Q: What does DFT (PBE) give for GdZn3 (Pmmm) (remark: not the ground state)?
A: The cell volume V is 80.23 Å³ and the number of atoms in the cell is 4.

Q: What does optB88-vdW give for Pd2B (Pnnm, no. 58)?
A: The cell volume V is 77.86 Å³ and the number of formula units Z is 2.

Task: estimate the DFT-LDA result for CsK2Cl3 (C2/m).
Answer: cell volume V 650.1 Å³ and number of atoms in the cell 24

Q: What does r2SCAN meta-GGA give for BeCa2N2 (C2/m, no. 12)?
A: The cell volume V (Z = 4) is 289.0 Å³ and the volume per atom is 14.45 Å³.